Calculated properties

crystal; space group; system; theory; remark; result
SrCa4Se5; C2/m; holes; HSE06+SOC; -; "maximum PF/τ at 300 K 5.7 ×10¹⁰ W/(m K² s); maximum PF/τ at 600 K 15 ×10¹⁰ W/(m K² s); maximum PF/τ at 900 K 26 ×10¹⁰ W/(m K² s)"
AlVO4; C2/m, monoclinic; conduction-band electrons; HSE06+SOC; -; "maximum PF/τ at 300 K 41 ×10¹⁰ W/(m K² s); maximum PF/τ at 600 K 56 ×10¹⁰ W/(m K² s); maximum PF/τ at 900 K 58 ×10¹⁰ W/(m K² s)"
BaYAgSe2S; Cmcm, orthorhombic; holes; r²SCAN+SOC; -; "maximum PF/τ at 300 K with a Seebeck coefficient of at least 100 μV/K in magnitude 4.6 ×10¹⁰ W/(m K² s); maximum PF/τ at 600 K with a Seebeck coefficient of at least 100 μV/K in magnitude 17 ×10¹⁰ W/(m K² s)"
1T-HfTe2; -; conduction-band electrons; r²SCAN+SOC; The undoped crystal's own electrons and holes change the coefficient by 10 μV/K or more up to 10²¹ per cm³ at 300 K, up to 10²¹ at 600 K and up to 10²¹ at 900 K, and the second set's often at heavier doping and lower temperature too. Those values hang on the overlap, and on giving electrons and holes the same relaxation time. r2SCAN can close a real gap. HSE06 gives these bands no gap; "maximum PF/τ at 300 K 9.7 ×10¹⁰ W/(m K² s); maximum PF/τ at 600 K 26 ×10¹⁰ W/(m K² s); maximum PF/τ at 900 K 41 ×10¹⁰ W/(m K² s)"
B20 RhSn; -; holes; HSE06+SOC; -; "maximum PF/τ at 300 K 8.5 ×10¹⁰ W/(m K² s); maximum PF/τ at 600 K 26 ×10¹⁰ W/(m K² s); maximum PF/τ at 900 K 35 ×10¹⁰ W/(m K² s)"
V2Mo2O11; R-3m, rhombohedral; conduction-band electrons; HSE06+SOC; -; "maximum PF/τ at 300 K 12 ×10¹⁰ W/(m K² s); maximum PF/τ at 600 K 38 ×10¹⁰ W/(m K² s); maximum PF/τ at 900 K 58 ×10¹⁰ W/(m K² s)"
high-pressure orthorhombic FeP4; -; conduction-band electrons; r²SCAN+SOC; The undoped crystal's own electrons and holes change the coefficient by 10 μV/K or more up to 10¹⁸ per cm³ at 900 K, and the second set's often at heavier doping and lower temperature too. Those values hang on the gap, and on giving electrons and holes the same relaxation time. r2SCAN usually makes a gap too narrow. HSE06 gives these bands a gap of 1.81 eV; maximum PF/τ at 300 K with a Seebeck coefficient of at least 100 μV/K in magnitude 24 ×10¹⁰ W/(m K² s)
GaSe2; P-1; electrons; r²SCAN+SOC; The undoped crystal's own electrons and holes change the coefficient by 10 μV/K or more up to 10¹⁸ per cm³ at 900 K, and the second set's often at heavier doping and lower temperature too. Those values hang on the gap, and on giving electrons and holes the same relaxation time. r2SCAN usually makes a gap too narrow. HSE06 gives these bands a gap of 1.34 eV; "maximum PF/τ at 300 K 5.8 ×10¹⁰ W/(m K² s); maximum PF/τ at 600 K 18 ×10¹⁰ W/(m K² s); maximum PF/τ at 900 K 42 ×10¹⁰ W/(m K² s)"
BaGeSi3O9; P-6c2, hexagonal; conduction-band electrons; r²SCAN+SOC; -; "maximum PF/τ at 300 K 3.1 ×10¹⁰ W/(m K² s); maximum PF/τ at 600 K 8.2 ×10¹⁰ W/(m K² s); maximum PF/τ at 900 K 16 ×10¹⁰ W/(m K² s)"
Ag2ZrTe3; C2/m, monoclinic; holes; r²SCAN+SOC; The undoped crystal's own electrons and holes change the coefficient by 10 μV/K or more up to 10¹⁹ per cm³ at 600 K and up to 10²⁰ at 900 K, and the second set's often at heavier doping and lower temperature too. Those values hang on the gap, and on giving electrons and holes the same relaxation time. r2SCAN usually makes a gap too narrow; "maximum PF/τ at 300 K 6.9 ×10¹⁰ W/(m K² s); maximum PF/τ at 600 K 20 ×10¹⁰ W/(m K² s); maximum PF/τ at 900 K 33 ×10¹⁰ W/(m K² s)"
In2Te2S; Imm2, orthorhombic; conduction-band electrons; HSE06+SOC; -; "maximum PF/τ at 300 K with a Seebeck coefficient of at least 100 μV/K in magnitude 1.6 ×10¹⁰ W/(m K² s); maximum PF/τ at 600 K with a Seebeck coefficient of at least 100 μV/K in magnitude 35 ×10¹⁰ W/(m K² s)"
CaBi4O9; P2/c, monoclinic; holes; r²SCAN+SOC; The undoped crystal's own electrons and holes change the coefficient by 10 μV/K or more up to 10¹⁸ per cm³ at 900 K, and the second set's often at heavier doping and lower temperature too. Those values hang on the gap, and on giving electrons and holes the same relaxation time. r2SCAN usually makes a gap too narrow. HSE06 gives these bands a gap of 2.13 eV; "maximum PF/τ at 300 K 10 ×10¹⁰ W/(m K² s); maximum PF/τ at 600 K 17 ×10¹⁰ W/(m K² s); maximum PF/τ at 900 K 20 ×10¹⁰ W/(m K² s)"
GeSi2As3; C2/m, monoclinic; holes; HSE06+SOC; -; "maximum PF/τ at 300 K 10 ×10¹⁰ W/(m K² s); maximum PF/τ at 600 K 18 ×10¹⁰ W/(m K² s); maximum PF/τ at 900 K 24 ×10¹⁰ W/(m K² s)"
Sr3InRhO6; R-3c, rhombohedral; holes; r²SCAN+SOC; -; "maximum PF/τ at 300 K 14 ×10¹⁰ W/(m K² s); maximum PF/τ at 600 K 15 ×10¹⁰ W/(m K² s); maximum PF/τ at 900 K 15 ×10¹⁰ W/(m K² s)"
Sr3Y(BO3)3; R-3, rhombohedral; holes; HSE06+SOC; The holes are so heavy that they may hop rather than move in bands, which the calculation assumes; "maximum PF/τ at 300 K 8.9 ×10¹⁰ W/(m K² s); maximum PF/τ at 600 K 8.3 ×10¹⁰ W/(m K² s); maximum PF/τ at 900 K 7.5 ×10¹⁰ W/(m K² s)"
LaBi5O9; Cm, monoclinic; holes; r²SCAN+SOC; The undoped crystal's own electrons and holes change the coefficient by 10 μV/K or more up to 10¹⁸ per cm³ at 900 K, and the second set's often at heavier doping and lower temperature too. Those values hang on the gap, and on giving electrons and holes the same relaxation time. r2SCAN usually makes a gap too narrow. HSE06 gives these bands a gap of 2.06 eV; "maximum PF/τ at 300 K 9.5 ×10¹⁰ W/(m K² s); maximum PF/τ at 600 K 11 ×10¹⁰ W/(m K² s); maximum PF/τ at 900 K 13 ×10¹⁰ W/(m K² s)"
Cu3AuS2; P1, triclinic; holes; r²SCAN+SOC; The undoped crystal's own electrons and holes change the coefficient by 10 μV/K or more up to 10¹⁸ per cm³ at 600 K and up to 10¹⁹ at 900 K, and the second set's often at heavier doping and lower temperature too. Those values, of which some even have their sign reversed, hang on the gap, and on giving electrons and holes the same relaxation time. r2SCAN usually makes a gap too narrow. HSE06 gives these bands a gap of 1.12 eV; "maximum PF/τ at 300 K with a Seebeck coefficient of at least 100 μV/K in magnitude 4.0 ×10¹⁰ W/(m K² s); maximum PF/τ at 600 K with a Seebeck coefficient of at least 100 μV/K in magnitude 12 ×10¹⁰ W/(m K² s)"
ordered HgSe0.5S0.5; I-42d, tetragonal; holes; r²SCAN+SOC; The undoped crystal's own electrons and holes change the coefficient by 10 μV/K or more up to 10¹⁹ per cm³ at 300 K, up to 10²⁰ at 600 K and up to 10²⁰ at 900 K, and the second set's often at heavier doping and lower temperature too. Those values, of which some even have their sign reversed, hang on the gap, and on giving electrons and holes the same relaxation time. r2SCAN can close a real gap. HSE06 gives these bands a gap of 0.01 eV; "maximum PF/τ at 300 K 12 ×10¹⁰ W/(m K² s); maximum PF/τ at 600 K 34 ×10¹⁰ W/(m K² s); maximum PF/τ at 900 K 59 ×10¹⁰ W/(m K² s)"
Ag2S; Cmcm; electrons; HSE06+SOC; -; "maximum PF/τ at 300 K with a Seebeck coefficient of at least 100 μV/K in magnitude 4.2 ×10¹⁰ W/(m K² s); maximum PF/τ at 600 K with a Seebeck coefficient of at least 100 μV/K in magnitude 21 ×10¹⁰ W/(m K² s)"
Sm4O4Se3; Amm2, orthorhombic; conduction-band electrons; HSE06; -; "maximum PF/τ at 300 K 15 ×10¹⁰ W/(m K² s); maximum PF/τ at 600 K 43 ×10¹⁰ W/(m K² s); maximum PF/τ at 900 K 71 ×10¹⁰ W/(m K² s)"
ordered Hg0.5Zn0.5S; Cm, monoclinic; conduction-band electrons; r²SCAN+SOC; -; "maximum PF/τ at 300 K 1.3 ×10¹⁰ W/(m K² s); maximum PF/τ at 600 K 3.6 ×10¹⁰ W/(m K² s); maximum PF/τ at 900 K 6.6 ×10¹⁰ W/(m K² s)"
Li3RhH4; Cmcm, orthorhombic; holes; HSE06+SOC; -; "maximum PF/τ at 300 K 63 ×10¹⁰ W/(m K² s); maximum PF/τ at 600 K 110 ×10¹⁰ W/(m K² s); maximum PF/τ at 900 K 130 ×10¹⁰ W/(m K² s)"
ordered AlAs0.5P0.5; P-4m2, tetragonal; holes; r²SCAN+SOC; -; maximum PF/τ at 300 K with a Seebeck coefficient of at least 100 μV/K in magnitude 14 ×10¹⁰ W/(m K² s)
CaRh2O4; Pnma, orthorhombic; conduction-band electrons; HSE06+SOC; -; maximum PF/τ at 300 K with a Seebeck coefficient of at least 100 μV/K in magnitude 4.0 ×10¹⁰ W/(m K² s)
Ba4SbPO; I4mm; holes; r²SCAN+SOC; The undoped crystal's own electrons and holes change the coefficient by 10 μV/K or more up to 10¹⁸ per cm³ at 900 K, and the second set's often at heavier doping and lower temperature too. Those values hang on the gap, and on giving electrons and holes the same relaxation time. r2SCAN usually makes a gap too narrow. HSE06 gives these bands a gap of 1.07 eV; "maximum PF/τ at 300 K 3.4 ×10¹⁰ W/(m K² s); maximum PF/τ at 600 K 11 ×10¹⁰ W/(m K² s); maximum PF/τ at 900 K 20 ×10¹⁰ W/(m K² s)"
Sr3SeS2; P-3m1, trigonal; holes; r²SCAN+SOC; -; "maximum PF/τ at 300 K 5.2 ×10¹⁰ W/(m K² s); maximum PF/τ at 600 K 14 ×10¹⁰ W/(m K² s); maximum PF/τ at 900 K 26 ×10¹⁰ W/(m K² s)"
La2HfN2Se2; I4/mmm, tetragonal; holes; r²SCAN+SOC; The undoped crystal's own electrons and holes change the coefficient by 10 μV/K or more up to 10¹⁸ per cm³ at 900 K, and the second set's often at heavier doping and lower temperature too. Those values hang on the gap, and on giving electrons and holes the same relaxation time. r2SCAN usually makes a gap too narrow. HSE06 gives these bands a gap of 1.59 eV; "maximum PF/τ at 300 K 3.6 ×10¹⁰ W/(m K² s); maximum PF/τ at 600 K 12 ×10¹⁰ W/(m K² s); maximum PF/τ at 900 K 23 ×10¹⁰ W/(m K² s)"
CaB2S4; Cccm, orthorhombic; conduction-band electrons; HSE06+SOC; -; "maximum PF/τ at 300 K 3.2 ×10¹⁰ W/(m K² s); maximum PF/τ at 600 K 8.8 ×10¹⁰ W/(m K² s); maximum PF/τ at 900 K 16 ×10¹⁰ W/(m K² s)"
Ba2SrBi2; Cmc21, orthorhombic; holes; r²SCAN+SOC; The undoped crystal's own electrons and holes change the coefficient by 10 μV/K or more up to 10¹⁹ per cm³ at 900 K, and the second set's often at heavier doping and lower temperature too. Those values hang on the gap, and on giving electrons and holes the same relaxation time. r2SCAN usually makes a gap too narrow. HSE06 gives these bands a gap of 0.88 eV; "maximum PF/τ at 300 K 4.4 ×10¹⁰ W/(m K² s); maximum PF/τ at 600 K 7.5 ×10¹⁰ W/(m K² s); maximum PF/τ at 900 K 10 ×10¹⁰ W/(m K² s)"
Cu2MgSiSe2S2; C2, monoclinic; holes; HSE06+SOC; -; "maximum PF/τ at 300 K 20 ×10¹⁰ W/(m K² s); maximum PF/τ at 600 K 55 ×10¹⁰ W/(m K² s); maximum PF/τ at 900 K 80 ×10¹⁰ W/(m K² s)"
BiTeSe; C2/m, monoclinic; conduction-band electrons; HSE06+SOC; -; maximum PF/τ at 300 K with a Seebeck coefficient of at least 100 μV/K in magnitude 2.0 ×10¹⁰ W/(m K² s)
RbBe2P3O10; C2/c, monoclinic; conduction-band electrons; HSE06+SOC; -; "maximum PF/τ at 300 K 3.1 ×10¹⁰ W/(m K² s); maximum PF/τ at 600 K 8.5 ×10¹⁰ W/(m K² s); maximum PF/τ at 900 K 16 ×10¹⁰ W/(m K² s)"